According to OFR2, MgTiRuIr in F-43m has a unit-cell volume of 229.8 Å³ and a number of atoms in the cell of 16.

According to PBEsol, A15 Ti3Pt has a unit-cell volume (8 atoms) of 123.6 Å³.

According to r2SCAN, BaSn2Bi in Cmcm has a unit-cell volume of 542.6 Å³ and a number of atoms in the cell of 16.

According to r2SCAN+SOC, CaRh4P3 in P4/mmm has a unit-cell volume of 119.7 Å³ and a number of atoms in the cell of 8.